{"compound": "Ti1 W7", "space_group": "P-4m2, #115", "method": "DFT-PBE", "cell volume (Z = 1) [Å³]": 130.9}
{"compound": "As1 Li1 O1 U1", "space_group": "P4/nmm, #129", "method": "DFT-r2SCAN", "cell volume [Å³]": 133.0, "number of formula units Z": 2}
{"compound": "Mg1 O4 Sn1 Zn1", "space_group": "Imma, #74", "method": "DFT-HSE06", "cell volume [Å³]": 321.4, "number of formula units Z": 4}
{"compound": "SrMgPt2Sn", "space_group": "I-4m2", "method": "DFT-PBEsol", "cell volume (10 atoms) [Å³]": 218.4}
{"compound": "KMgMnF6", "space_group": "Cccm", "method": "r2SCAN+U", "cell volume [Å³]": 988.6, "number of atoms in the cell": 72}
{"compound": "Ba1 Co1 Cu2 O4", "space_group": "P4/mmm, #123", "method": "DFT-HSE06", "remark": "doubtful", "cell volume (8 atoms) [Å³]": 119.8}
{"compound": "S1 Se1 Sn1", "space_group": "P3m1, #156", "method": "DFT-r2SCAN", "cell volume (3 atoms) [Å³]": 78.24, "volume per atom [Å³]": 26.08}
{"compound": "Lu1 O6 Se1 Ti1", "space_group": "P312, #149", "method": "DFT-PBEsol", "cell volume [Å³]": 106.6, "number of atoms in the cell": 9}